{"formula": "BaCa5Au6", "sg": "P2/m", "xc": "r2SCAN", "unit cell volume (Z = 1) [Å³]": 298.0, "volume per atom [Å³]": 24.83}
{"formula": "Pt2S3Te", "sg": "Pm", "xc": "rev-vdW-DF2", "volume of the conventional unit cell [Å³]": 119.0, "number of formula units Z": 1, "volume per atom [Å³]": 19.83}
{"formula": "tetragonal AgHgRbTe₂", "sg": "I-4m2", "xc": "PET-OMAD-S (machine-learned potential)", "unit cell volume (Z = 2) [Å³]": 309.9, "volume per atom [Å³]": 30.99}
{"formula": "monoclinic CdHgS₃Zn", "sg": "Cm", "xc": "PBE", "unit cell volume (12 atoms) [Å³]": 290.6}
{"formula": "body-centered cubic Mo", "xc": "PBE", "unit cell volume (2 atoms) [Å³]": 31.73}
{"formula": "orthorhombic MoW", "sg": "Cmmm", "xc": "EAM (force field)", "volume of the unit cell [Å³]": 63.38, "number of formula units Z": 2, "volume per atom [Å³]": 15.84}
{"formula": "PrPt2Zn4", "sg": "P42/mnm", "xc": "r2SCAN", "cell volume V (Z = 2) [Å³]": 243.6, "volume per atom [Å³]": 17.40}
{"formula": "hexagonal Al₃AuMg₃Si₂", "sg": "P-62m", "xc": "r2SCAN", "cell volume (Z = 1) [Å³]": 157.8}
{"formula": "KSbSeS", "sg": "P1", "xc": "r²SCAN+rVV10", "unit-cell volume (Z = 2) [Å³]": 238.6}
{"formula": "tetragonal S₃W", "sg": "P-42₁m", "xc": "LDA", "unit cell volume [Å³]": 448.5, "number of atoms in the cell": 16}
{"formula": "orthorhombic Cd₄Hg₄SSeTe₆", "sg": "Pmm2", "xc": "PBE", "cell volume V [Å³]": 552.1, "number of formula units Z": 1}
{"formula": "BaNiO3-type BaS₃Ti", "xc": "PBEsol", "unit-cell volume (10 atoms) [Å³]": 219.8, "volume per atom [Å³]": 21.98}
{"formula": "monoclinic Ag₂GeHgSe₃Te", "sg": "Cm", "xc": "HSE12", "unit cell volume [Å³]": 445.6, "number of formula units Z": 2, "volume per atom [Å³]": 27.85}
{"formula": "monoclinic Ba₂FeO₅Y", "sg": "P2₁/c", "xc": "r²SCAN+U", "conventional cell volume [Å³]": 601.9, "number of atoms in the cell": 36}
{"formula": "hexagonal Cr₃Ge₂SiTi₃", "sg": "P-62m", "xc": "r2SCAN", "unit cell volume [Å³]": 131.7, "number of formula units Z": 1}
{"formula": "rhombohedral GaHf₂N", "sg": "R3m", "xc": "r2SCAN", "conventional cell volume (hexagonal axes, Z = 3) [Å³]": 184.1, "volume per atom [Å³]": 15.34}